Calculated properties

r2SCAN run on Co2NiSi6 (P-3m1) finished: cell volume V (Z = 1) = 113.4 Å³
SevenNet-0+D3(BJ) (machine-learned potential) run on Ga2SSe (P6_3mc) finished: cell volume V = 185.5 Å³, number of formula units Z = 2
MACE-MPA-0 (machine-learned potential) run on B4HfZr (P6/mmm) finished: cell volume V = 61.34 Å³, number of formula units Z = 1
HSE06 run on CdGaInP4Sn (I-4) finished: cell volume V (16 atoms) = 385.9 Å³, volume per atom = 24.12 Å³
PBEsol run on Cd2STe (Cm) finished: cell volume V (24 atoms) = 699.5 Å³, volume per atom = 29.14 Å³
r2SCAN run on alpha-bismuth iron oxide finished: cell volume V (hexagonal axes) = 373.5 Å³, number of formula units Z = 6
PBE run on InLiY6 (P-6m2) finished: cell volume V = 234.9 Å³, number of formula units Z = 1
r2SCAN run on Sr2YPaO6 (P21/c) finished: cell volume V (20 atoms) = 311.4 Å³, volume per atom = 15.57 Å³